DFT results

## Y4CBiSb (Cmcm)
r2SCAN+rVV10 results
convex hull distance ΔE_hull: 27 meV/atom
E_coh: 5.25 eV atom⁻¹
electronic DOS g(EF): 0.72 per eV per atom
bare electronic specific heat coefficient γ: 11.83 mJ/(mol K²)
mass per unit volume: 6.41 g/cc
spin-orbit-corrected formation energy per atom: -0.896 eV atom⁻¹

## lanthanum cobalt copper silicide LaCoCuSi2 (I-4m2)
r²SCAN results
convex hull distance ΔE_hull: 41 meV/atom
E_coh: 4.97 eV atom⁻¹
electronic DOS g(EF): 0.34 per eV per atom
bare electronic specific heat coefficient γ: 4.05 mJ/(mol K²)
mass per unit volume: 6.28 g/cc

## intermetallic Sc6Pd5Zn (Cmmm)
r²SCAN results
convex hull distance ΔE_hull: 5 meV/atom
E_coh: 4.67 eV atom⁻¹
electronic DOS g(EF): 0.62 per eV per atom
bare electronic specific heat coefficient γ: 17.5 mJ/(mol K²)
mass per unit volume: 6.68 g/cc

## intermetallic UIr2 (Fd-3m)
r²SCAN results
convex hull distance ΔE_hull: 0.0 meV/atom
E_coh: 7.25 eV atom⁻¹
electronic DOS g(EF): 1.34 per eV per atom
bare electronic specific heat coefficient γ: 9.45 mJ/(mol K²)
mass per unit volume: 19.38 g/cc
spin-orbit-corrected formation energy per atom: -0.729 eV atom⁻¹
measured: Sommerfeld coefficient 62.4 mJ/(mol K²) (MgCu2 type, polycrystal, low-temperature specific heat), density 19.62 g/cm³ (MgCu2 type (C15), 293 K, X-ray powder diffraction)

## niobium vanadium phosphide NbVP (Pnma)
r²SCAN results
convex hull distance ΔE_hull: 0.0 meV/atom
E_coh: 5.82 eV atom⁻¹
electronic DOS g(EF): 0.60 per eV per atom
bare electronic specific heat coefficient γ: 4.26 mJ/(mol K²)
mass per unit volume: 6.94 g/cc

## LaAg2In3 (C2/m)
r²SCAN results
convex hull distance ΔE_hull: 57 meV/atom
E_coh: 3.15 eV atom⁻¹
electronic DOS g(EF): 0.40 per eV per atom
bare electronic specific heat coefficient γ: 5.70 mJ/(mol K²)
mass per unit volume: 7.96 g/cc

## barium silver selenide BaAg6Se4 (P-6m2)
r²SCAN results
convex hull distance ΔE_hull: 70 meV/atom
E_coh: 3.15 eV atom⁻¹
electronic DOS g(EF): 0.019 per eV per atom
bare electronic specific heat coefficient γ: 0.6 mJ/(mol K²)
mass per unit volume: 7.46 g/cc

## zirconium indium carbide Zr4InC2 (R-3m)
r²SCAN results
convex hull distance ΔE_hull: 37 meV/atom
E_coh: 6.53 eV atom⁻¹
electronic DOS g(EF): 0.31 per eV per atom
bare electronic specific heat coefficient γ: 5.18 mJ/(mol K²)
mass per unit volume: 6.66 g/cc

## intermetallic MgNiIn5 (P4/mmm)
r²SCAN results
convex hull distance ΔE_hull: 56 meV/atom
E_coh: 2.70 eV atom⁻¹
electronic DOS g(EF): 0.39 per eV per atom
bare electronic specific heat coefficient γ: 6.51 mJ/(mol K²)
mass per unit volume: 7.07 g/cc

## lanthanum yttrium sulfide LaYS2 (P4/mmm)
r²SCAN results
convex hull distance ΔE_hull: 57 meV/atom
E_coh: 5.79 eV atom⁻¹
electronic DOS g(EF): 0.54 per eV per atom
bare electronic specific heat coefficient γ: 5.12 mJ/(mol K²)
mass per unit volume: 5.17 g/cc

## intermetallic Sc2Au2Bi (P4/mbm)
r²SCAN results
convex hull distance ΔE_hull: 157 meV/atom
E_coh: 4.14 eV atom⁻¹
electronic DOS g(EF): 0.57 per eV per atom
bare electronic specific heat coefficient γ: 6.70 mJ/(mol K²)
mass per unit volume: 10.73 g/cc
spin-orbit-corrected formation energy per atom: -0.708 eV atom⁻¹

## actinium copper nickel oxide Ac2CuNiO6 (Fm-3m)
r2SCAN+U results
convex hull distance ΔE_hull: 24 meV/atom
electronic DOS g(EF): 0.19 per eV per atom
bare electronic specific heat coefficient γ: 4.4 mJ/(mol K²)
mass per unit volume: 9.35 g/cc
spin-orbit-corrected formation energy per atom: -2.394 eV atom⁻¹

## Zr6Ni16Ga7 (Fm-3m)
r²SCAN results
convex hull distance ΔE_hull: 0.0 meV/atom
E_coh: 4.99 eV atom⁻¹
electronic DOS g(EF): 0.75 per eV per atom
bare electronic specific heat coefficient γ: 51.6 mJ/(mol K²)
mass per unit volume: 8.40 g/cc

## lanthanum rhodium palladium silicide La2RhPd3Si4 (P-4m2)
r²SCAN results
convex hull distance ΔE_hull: 39 meV/atom
E_coh: 5.39 eV atom⁻¹
electronic DOS g(EF): 0.52 per eV per atom
bare electronic specific heat coefficient γ: 12.2 mJ/(mol K²)
mass per unit volume: 7.44 g/cc

## intermetallic Ba3Pd7Ga2 (R-3m)
r²SCAN results
convex hull distance ΔE_hull: 16 meV/atom
E_coh: 4.07 eV atom⁻¹
electronic DOS g(EF): 0.32 per eV per atom
bare electronic specific heat coefficient γ: 9.1 mJ/(mol K²)
mass per unit volume: 8.69 g/cc

## hafnium tin sulfide Hf5Sn3S (P63/mcm)
r²SCAN results
convex hull distance ΔE_hull: 0.0 meV/atom
E_coh: 5.71 eV atom⁻¹
electronic DOS g(EF): 0.38 per eV per atom
bare electronic specific heat coefficient γ: 8.01 mJ/(mol K²)
mass per unit volume: 11.64 g/cc
spin-orbit-corrected formation energy per atom: -0.768 eV atom⁻¹